First-principles data

crystal  space group  functional  result
SbTaO4  Cmmm  DFT-PBE  unit cell volume 167.8 Å³; number of formula units Z 2
Li4Mn(O2)3  R3c  DFT-HSE06  unit cell volume (hexagonal axes, 66 atoms) 632.9 Å³
Bi2CdBa  I4/mmm  r2SCAN+rVV10  unit cell volume (16 atoms) 534.9 Å³
titania  P3_221  DFT-PBEsol  unit cell volume 177.3 Å³; number of formula units Z 3